Calculations on barium yttrium ruthenate (Fm-3m, No. 225) with GGA-PBE yield a conventional cell volume of 592.4 Å³ and a number of formula units Z of 4.

With r²SCAN, we obtain for Y2Ag2Se3S (Cm) a conventional cell volume of 406.6 Å³ and a number of formula units Z of 2.

Calculations on TaLaBa2O6 (C2/m, No. 12) with MACE-MPA-0 (machine-learned potential) yield a conventional cell volume (Z = 2) of 332.2 Å³ and a volume per atom of 16.61 Å³.

With MACE-MPA-0 (machine-learned potential), we obtain for tantala (Pmmn, No. 59) (remark: doubtful) a conventional cell volume (14 atoms) of 198.8 Å³.

With HSE, we obtain for KAcCl4 (R-3m) a conventional cell volume (hexagonal axes) of 580.6 Å³, a number of formula units Z of 3 and a volume per atom of 32.26 Å³.

Calculations on tribarium silicate (P-43m, No. 215) with GGA-PBEsol yield a conventional cell volume of 161.5 Å³ and a number of formula units Z of 1.

With PET-OMat-S (machine-learned potential), we obtain for ZnMgTe2 (P3m1, No. 156) a conventional cell volume of 128.3 Å³ and a number of formula units Z of 1.

With EAM (force field), we obtain for Ni2PtCo3 (P3m1, No. 156) a conventional cell volume (Z = 1) of 70.38 Å³.

Calculations on In3GaN4 (P3m1) with GFN1-xTB (tight binding) yield a conventional cell volume of 258.1 Å³ and a number of formula units Z of 2.

Calculations on Sn2InAg5 (Pmm2, No. 25) with r²SCAN yield a conventional cell volume (Z = 1) of 160.2 Å³ and a volume per atom of 20.02 Å³.

With r²SCAN, we obtain for NiBa3Sb2O9 (P-3m1, No. 164) a conventional cell volume of 203.4 Å³ and a number of atoms in the cell of 15.

Calculations on SrMgRh2N2 (P4/mmm) with r²SCAN yield a conventional cell volume (Z = 1) of 96.80 Å³.

With r2SCAN+D3(BJ), we obtain for CdHOF (Pmn21) a conventional cell volume of 91.02 Å³ and a number of atoms in the cell of 8.

Calculations on La2AsSe (P4/mmm, No. 123) with LDA yield a conventional cell volume of 109.8 Å³ and a number of atoms in the cell of 4.

Calculations on GaInBP3 (P3m1) with PBE+D3 yield a conventional cell volume (6 atoms) of 115.3 Å³.

With GGA-PBEsol, we obtain for Sc6As2PSe3 (C2/m, No. 12) a conventional cell volume (24 atoms) of 464.8 Å³.

Calculations on TiZrSi4 (F222, No. 22) with LDA yield a conventional cell volume (24 atoms) of 355.2 Å³.

Calculations on Ga2In2Ag5 (C2/m, No. 12) with r²SCAN yield a conventional cell volume (18 atoms) of 344.7 Å³ and a volume per atom of 19.15 Å³.

Calculations on strontium gallate (P21/m, No. 11) with AM05 yield a conventional cell volume of 173.2 Å³ and a number of atoms in the cell of 14.

Calculations on Pd3I4Cl2 (I4122, No. 98) with GGA-PBE yield a conventional cell volume of 2990 Å³ and a number of atoms in the cell of 36.

Calculations on SnInZn (F-43m, No. 216) with r²SCAN yield a conventional cell volume (Z = 4) of 289.3 Å³.

With r²SCAN, we obtain for Li3RhCd3Ge (Pmm2) a conventional cell volume (Z = 1) of 132.2 Å³ and a volume per atom of 16.52 Å³.

With r²SCAN, we obtain for Mo2V4O13 (C2/m, No. 12) a conventional cell volume (38 atoms) of 458.3 Å³ and a volume per atom of 12.06 Å³.

Calculations on Nb5CN4 (R-3m, No. 166) with GGA-PBEsol yield a conventional cell volume (hexagonal axes, Z = 3) of 318.4 Å³.

Calculations on Ga5Al3N8 (Pmm2, No. 25) with rev-vdW-DF2 yield a conventional cell volume (16 atoms) of 174.0 Å³.

With r2SCAN+rVV10, we obtain for NiNb2 (P4/nmm, No. 129) a conventional cell volume of 92.42 Å³ and a number of atoms in the cell of 6.

Calculations on RbPSe6 (Pca21) with LDA yield a conventional cell volume of 837.4 Å³, a number of formula units Z of 4 and a volume per atom of 26.17 Å³.

Calculations on LaSiTe3 (P21/c, No. 14) with r2SCAN+rVV10 yield a conventional cell volume (20 atoms) of 643.6 Å³.

Calculations on MoWN2 (P-6m2, No. 187) with LDA yield a conventional cell volume of 156.8 Å³ and a number of formula units Z of 4.

Calculations on AlZnSbTe (R3m, No. 160) with r2SCANh yield a conventional cell volume (hexagonal axes) of 346.9 Å³, a number of atoms in the cell of 12 and a volume per atom of 28.91 Å³.

Calculations on V2TiSi2 (P4/mbm, No. 127) with r²SCAN yield a conventional cell volume of 135.5 Å³ and a number of atoms in the cell of 10.

Calculations on Ga3Ni2Pt (P4/mmm, No. 123) with r²SCAN yield a conventional cell volume of 77.32 Å³ and a number of atoms in the cell of 6.